At the r²SCAN+rVV10 level, Hg<sub>4</sub>ZrCl<sub>5</sub> (space group Cmmm) shows a ρ<sub>calc</sub> of 6.05 g/cm³, an energy above the convex hull of competing phases of 68 meV per atom, an E<sub>coh</sub> of 2.71 eV atom⁻¹ and a density of states at the Fermi level of 0.09 per eV per atom.
According to HSE06+D3, GaTe<sub>4</sub>(NH<sub>2</sub>) (space group P1) has a cell volume per atom of 22 Å^3/atom.